DFT results

Nb2InC (Cmcm)
functional: r2SCAN
total spin moment: 0.00 μB per formula unit

Ba2AuI2 (R-3m)
functional: rev-vdW-DF2
total spin moment: 0.00 μB per formula unit